compound; space group; system; method; result
Cu₂CdSiTe₂S₂; Fmm2; -; r²SCAN; formation energy -0.38 eV atom⁻¹
CaY₂ZrO₆; R3; missing zirconium atom; r²SCAN with HSE06 band edges; "(4+/3+) defect level above the top of the valence band 0.41 eV; (4+/3+) defect level below the bottom of the conduction band 5.82 eV; (3+/2+) defect level above the top of the valence band 1.19 eV; (3+/2+) defect level below the bottom of the conduction band 5.04 eV; (0/1-) defect level above the top of the valence band 1.56 eV; (0/1-) defect level below the bottom of the conduction band 4.67 eV"
La₂Ir₄Sn₃Sb; P4̄m2; -; r²SCAN; "average QTAIM atomic volume of La 22.0 Å³; average QTAIM atomic volume of Ir 24.7 Å³; average QTAIM atomic volume of Sn 18.7 Å³; average QTAIM atomic volume of Sb 20.3 Å³"
La₂Ni₃InGe₄; P4̄m2; -; r²SCAN; resistivity–mean free path product along the worst axis 41.5 ×10⁻¹⁶ Ω m²